First-principles data

r2SCAN predicts that the CrB-type HfPt(111) surface has a specific surface energy of 1.72 J/m2.

r2SCAN+rVV10 gives Pnma MoO3(100) on Fm-3m SrF2(111) a separation work of 0.27 J/m2, a minimum interfacial distance of 2.75 Å and an interface dipole of -0.08 eV.

r2SCAN shifted to the HSE06 gap gives triclinic Ba1 F8 Mg1 Zn2 [P-1] a principal refractive index at 589 nm (35° from b) of 1.45, a n(589 nm) at 37° from the a axis of 1.47 and a refractive index at 589 nm at 25° to the c axis of 1.48.

PET-OMat-S (machine-learned potential) gives hexagonal B2 Nb1 [P6$_{3}$/mmc] a lowest zone-centre optic mode frequency (negative when imaginary) of 109.6 cm^-1.

r2SCAN+rVV10 with HSE06 band edges gives In on the P site (InP) in ZB InP a ZPL position for electron capture by a center of charge +1 of 0.78 eV, an E$_{rel}$ (e⁻ capture at q = +1) of 0.26 eV, an average phonon energy for electron capture in charge state +1 of 19 meV, a Huang–Rhys factor S (lower bound, electron capture, q = +1) of 13.9, a classical ΔE$_{b}$ for nonradiative electron capture at charge +1 of 0.26 eV and a peak photon energy emitted if electron capture by the +1 charge state is radiative of 0.52 eV.

PBEsol predicts that SnZn3Te4 [P-43m] has a lowest zone-centre optic mode frequency (negative when imaginary) of 27.13 cm^-1.

DSH predicts that ScInN2 [R-3m] has a calculated minimum vertical band gap of 3.593 eV.

r2SCAN+SOC predicts that orthorhombic Li2 Pd1 Se2 [Cmc2$_{1}$] has a magnitude of the valence-band spin splitting of 0.00 meV, a valence-band linear Rashba/Dresselhaus spin-splitting coefficient of 0.06 eV Å and a conduction-band spin splitting Δ$_{c}$ of 1 meV.

PBEsol gives tetragonal As2 Mg4 N1 [I4/mmm] a mean atomic volume of 16.8 Å³/atom.

r2SCAN predicts that Mg2ZnO3 [Cc] has a single-crystal elastic constant C44 of 40.3 GPa, a single-crystal elastic constant C55 of 41.2 GPa, a single-crystal elastic constant C66 of 59.6 GPa, a single-crystal elastic constant C15 of 26.6 GPa, a single-crystal elastic constant C25 of -27.4 GPa and a single-crystal elastic constant C35 of -0.7 GPa.

r2SCAN gives Y3Ru2Zn4 [C2/m] an unscreened Drude ħω_p of 3.14 eV, a lowest principal unscreened plasma frequency of 2.79 eV, a first (lowest) plasmon energy of 13.33 eV, a LSPR quality factor −ε′/ε″ (λ = 633 nm) of 0.16, a percentage of solar radiation absorbed by an opaque slab of 41 % and a T$_{lum}$ (film thickness 10 nm) of 22 %.

r2SCAN with HSE06 band edges predicts that O at the F position (OF) in orthorhombic B1 Ba2 F1 N2 [Pnma] (remark: further charges may be stable) has a ZPL position for electron capture by a center of charge 0 of 3.09 eV, an E$_{rel}$ (e⁻ capture at q = 0) of 0.57 eV, an average phonon energy for electron capture in charge state 0 of 45 meV, a Huang–Rhys factor S (lower bound, electron capture, q = 0) of 12.7, a classical ΔE$_{b}$ for nonradiative electron capture at charge 0 of 2.78 eV and a peak photon energy emitted if electron capture by the 0 charge state is radiative of 2.52 eV.

LDA gives the (211) surface of LiCd3 [Pm-3m] a specific surface energy of 0.79 J/m2.

r2SCAN+rVV10 gives tetragonal Cl6 Ru1 Tl2 [I4/mmm] an average electron effective mass of 5.50 m_e.

r2SCAN predicts that orthorhombic B2 Fe1 Ta1 [Pnma] has a logarithmic volume derivative of the magnetic moment of 1.67 and a bulk modulus of 272 GPa.

r2SCANh predicts that trigonal Ca7 O48 Sn1 Te8 Ti8 [P312] has a magnetization M of 0.00 Bohr magnetons per atom.

r2SCAN predicts that In3GaSbAs3 [Amm2] (+2.4% biaxial strain in the (100) plane) has a maximum distance from In to its first-shell neighbors of 2.849 Å and an out-of-plane strain normal to (100) of -1.368 %.

HSE12s+SOC predicts that YNi3Cu2 [P6/mmm] (+0.75% biaxial strain in the (0001) plane) has a N(E) within ~0.2 eV of E$_{F}$ of 0.412 states/eV per atom, a strain energy E$_{s}$ of 1.074 meV per atom and a ⟨σ$_{∥}$⟩ (tension positive) of 1.706 GPa.

r2SCAN gives La4Ir3Ga16 [P4/mmm] an average Bader volume of La of 21.1 Å^3, an average Bader volume of Ir of 23.7 Å^3 and an average Bader volume of Ga of 18.3 Å^3.

r2SCAN-L gives Ta3Pt3Cu4 [P3m1] (on the lattice of Ta3Co3Cu4) a N(E) within ~0.2 eV of E$_{F}$ of 0.541 states/eV per atom.

HSE06 gives triclinic Ag1 Cs2 Np3 S8 [P1] a calculated minimum direct band gap of 0.90 eV.

r2SCAN+rVV10 predicts that monoclinic La4 P1 Sb2 Te1 [P2/m] has a hyperbolic bandwidth of 0.00 eV and an average interband contribution to Im(ε) in the 800–2500 nm range of 2.0.

r2SCAN predicts that rock-salt YP [Fm-3m] has an average on-site IFC (Y) of 130 N/m and an average on-site IFC (P) of 128 N/m.

r2SCAN predicts that L12 Pt$_{3}$Ag [Pm-3m] has a nearest-neighbour bond length d(Pt–Ag) of 2.81 Å and a d$_{NN}$(Pt–Pt) of 2.81 Å.

r2SCAN gives monoclinic Au5 Bi4 Cs5 Hg1 [P2/m] a ρ$_{calc}$ of 7.01 g/cm³ and a cohesive energy of 2.40 eV per atom.

HSE06+SOC predicts that naldrettite (Pd$_{2}$Sb) has a thermoelectric power of the undoped crystal parallel to the a axis at 300 K of -2 μV K⁻¹, a thermoelectric power of the undoped crystal parallel to the a axis at 600 K of 0 μV K⁻¹, a thermoelectric power of the undoped crystal parallel to the a axis at 900 K of 5 μV K⁻¹, a thermoelectric power of the undoped crystal parallel to the b axis at 300 K of 1 μV K⁻¹, a thermoelectric power of the undoped crystal parallel to the b axis at 600 K of 6 μV K⁻¹ and a thermoelectric power of the undoped crystal parallel to the b axis at 900 K of 14 μV K⁻¹.

r2SCAN gives CaN2 [I4/mmm] an interband absorption onset energy of 0.48 eV, a LSPR quality factor −ε′/ε″ (λ = 633 nm) of 0.97, a percentage of solar radiation absorbed by an opaque slab of 48 %, a T$_{lum}$ (film thickness 10 nm) of 49 %, a hyperbolic bandwidth of 0.51 eV and an average interband contribution to Im(ε) in the 800–2500 nm range of 17.

PBEsol gives Ta5WV4 [P4/mmm] a bulk elastic modulus of 212 GPa.

r2SCAN gives tetragonal Ag1 Al2 Cr1 [P4/nmm] a formation energy per atom of -0.03 eV per atom.

r2SCAN predicts that Zr2Pt2InBi [I-42d] has a dE_g/dP of 10.0 meV/GPa, a calculated hydrostatic deformation potential of the gap (dE_g/dlnV) of -1.33 eV, a calculated volume deformation potential of the minimum direct band gap of -1.33 eV and a bulk modulus of 133 GPa.

PBEsol gives trigonal Ga3 In1 P1 Sb3 [P3m1] a mean atomic volume of 27.8 Å³/atom.

PET-OMat-S (machine-learned potential) gives Ba4AuZn [P4/mmm] a mean atomic volume of 43.1 Å³/atom.